{"formula": "MoSi2-type Au₂Al", "sg": "#139", "xc": "MS2", "unit cell volume [Å³]": 96.23, "number of atoms in the cell": 6}
{"formula": "orthorhombic CuPt₃", "sg": "#47", "xc": "PET-OMAD-S (machine-learned potential)", "unit cell volume (Z = 1) [Å³]": 56.91}
{"formula": "orthorhombic Ag₂AsOF₅", "sg": "#44", "xc": "SevenNet-l3i5 (machine-learned potential)", "unit cell volume [Å³]": 329.8, "number of formula units Z": 2}
{"formula": "trigonal LaPtBr", "sg": "#164", "xc": "DFT (r2SCAN)", "unit cell volume (6 atoms) [Å³]": 183.4}